Computed values

| formula | symmetry | functional | mean voltage with Li down to 1.5 V [V] | capacity for Li down to 1.5 V [mAh/g] | change of volume with Li down to 1.5 V [%] | share of the capacity that fully reducing Sn could supply [%] |
|---|---|---|---|---|---|---|
| O4 P1 Sn2 | C2 | r2SCAN+rVV10 | 2.59 | 242 | 21 | 100 |